Simulation summary

CaIrAl [#57] | r2SCAN | stiffness coefficient c11 120 GPa | stiffness coefficient c12 72.2 GPa | stiffness coefficient c13 47.3 GPa | stiffness coefficient c22 122 GPa | stiffness coefficient c23 74.3 GPa | stiffness coefficient c33 137 GPa
C₁₆H₁₀N₄ [#5] | r²SCAN+rVV10 | nearest-neighbour bond length d(C–H) 1.08 Å | nearest-neighbour bond length d(C–N) 1.31 Å | smallest carbon–carbon separation d_min 1.37 Å
Ni3CuAl2 [Cmmm], (100) surface, 5.2 Å film | HSE12s | calculated energy gap 0.00 eV
TbAgSn [#186] | r2SCAN | Im ε_inter at ħω = 3 eV 13 | Im ε_inter at ħω = 5 eV 8.6
Mg₃GeC₂N₆ [#12] | LDA | orientationally averaged effective hole mass (harmonic average) 1.045 mₑ | VRH shear modulus G 29.58 GPa | Hill Young's modulus E_H 80.06 GPa | largest normal-mode wavenumber at the simulation cell's Brillouin-zone center 2090 cm⁻¹ | ν_VRH 0.353 | longitudinal sound speed in the polycrystalline material 6.456 km/s
cobalt oxyhydroxide [#160] | HSE06 | calculated E_g^dir 4.24 eV
Sc₅MnPd₄ [#123], FM ordering | LDA (remark: doubtful) | largest on-site spin moment 1.062 μ_B
Nb4Pt [I4/m] | r2SCAN | E_f -0.30 eV/atom
Na7U5Si4O24 [P-1] | r²SCAN+U shifted to the HSE06 gap | refractive index n (λ → ∞) 1.79 | ε_∞ 3.21 | 589 nm refractive index 1.83 | birefringence in the long-wavelength limit 0.132 | optical anisotropy Δn (589 nm) 0.138 | direct-transition absorption onset at α = 1 × 10⁴ cm⁻¹ 4.02 eV
NiIrGe [Pnma] | r2SCAN | Ge 4p electron count per atom (filled states) 2.9 | normalized first moment of the occupied Ge 4p projected density of states about E_F -5.19 eV
zinc oxide, N_{O}–N_{O} pair | r2SCAN (remark: the host may rearrange around N_O–N_O(+3); the host may rearrange around N_O(+3)) | association energy (N_{O}[0] + N_{O}[3+] ⇌ (N_{O}–N_{O})[3+], energy released on pairing) 3.50 eV
TlFeAlF₆ [#5] | r²SCAN+U | site-resolved magnetic moment (Fe) 3.50 μ_B
Cs₂K₂RuO₄ [#12], 300 K | r2SCAN | wavenumber below which vibrational modes carry 50% of the heat current 36 cm⁻¹ | wavenumber below which vibrational modes carry 90% of the heat current 144 cm⁻¹
Mg3Cu2Ga4 [C2/m] | r2SCAN | real part of the dielectric function at 633 nm -3.5 | imaginary part of the relative permittivity at 633 nm 24
Sr2Pd3PtSn4 [P-4m2] | r2SCAN | Im ε_inter at ħω = 3 eV 4.8 | Im ε_inter at ħω = 5 eV 7.2
Ag₃CoPd₃O₈ [#12] | r²SCAN+U | net magnetic moment μ 0.08 μ_B/atom
Rh₃Zn₂Si [#65] | r2SCAN | E_f -0.70 eV/atom
PdSnS [#198], v_{S}[0] defect, pure-element reservoirs, 24-atom supercell | HSE06 (remark: doubtful: it includes the strain energy of another functional's geometry) | ΔE_f 1.80 eV
ZnGaCrO₄ [#74] | r²SCAN+U and HSE06 | wavenumber ν̃ of the most intense IR line 480 cm⁻¹ | integrated intensity of the strongest infrared absorption band 743 km/mol | total infrared intensity 4337 km/mol | ω_LO,max 708 cm⁻¹
ordered CdSe₀.₅S₀.₅ [#115], F_{S} defect, growth conditions giving the lowest defect formation energy | r²SCAN+rVV10 with HSE06 band edges (remark: further charges may be stable) | formation energy at the VBM for charge state +1 -0.33 eV | formation energy at the VBM for charge state -1 3.13 eV
MgSnTe₂ [#156] | r²SCAN+rVV10 | shear elastic modulus 13.1 GPa | elastic modulus 35.1 GPa | Poisson's ratio 0.34 | calculated density 4.90 g/cm^3 | hydrostatic bulk modulus 35.7 GPa | elastic anisotropy index Aᵁ 0.83
C₄H₁₂Br₄CuN₂ [#15] | MS0 | net magnetic moment μ 0.04 μ_B/atom
LiRh [#187] | r2SCAN | volume per atom 13.1 Å³/atom
γ-GaSe [R3m], +1.5% shear strain between [11-20] and [1-100] | LDA | frequency of the lowest Γ-point optical mode (negative values denote imaginary frequencies) 56.17 cm⁻¹
Pd5Ge [C2/m], (001) surface | r2SCAN | γ_surf 1.51 J m⁻²
film of Pt(111) [Fm3̄m] on Bi₂Te₃(0001) [R3̄m] | r²SCAN+rVV10 (remark: this method failed a lab check: work of separation) | work of separation 1.59 J m⁻²
barium carbide [#119] | r2SCAN | calculated density 3.32 g/cm^3 | energy relative to competing phases 266 meV per atom | cohesive energy per atom 5.63 eV/atom [observed: BaC2 (tetragonal, I4/mmm): density 3.895 g/cm³ (X-ray)]
Pd₆GeBi₂ [#71] | r2SCAN | unscreened intraband plasma energy 4.88 eV | smallest eigenvalue of the unscreened plasma frequency tensor 3.71 eV | localized surface plasmon resonance quality factor −ε_1/ε_2 at 633 nm 0.46 | solar absorptivity of the opaque material 36 % | daylight transmission at 10 nm thickness 29 % | hyperbolic window width 0.00 eV
FeTi₆SbO₁₆ [#47] | r²SCAN+U | E_f -2.89 eV/atom
magnesium hafnate [#148] | r2SCAN | energy above the convex hull 56 meV per atom | cohesive energy per atom 6.73 eV/atom | calculated density 7.27 g/cm^3 | formation enthalpy with spin-orbit coupling -3.413 eV/atom
C₁₂H₁₆Cl₆N₂O₃ [#13] | r²SCAN+rVV10 | nearest-neighbour bond length d(H–O) 0.98 Å | nearest-neighbour bond length d(H–N) 1.04 Å | nearest-neighbour bond length d(C–H) 1.08 Å | smallest carbon–carbon separation d_min 1.38 Å | nearest-neighbour bond length d(C–Cl) 1.73 Å | nearest-neighbour bond length d(H–Cl) 2.13 Å
CaNpCl6 [C2/m] | r²SCAN+rVV10 | conduction-band effective mass 11.00 mₑ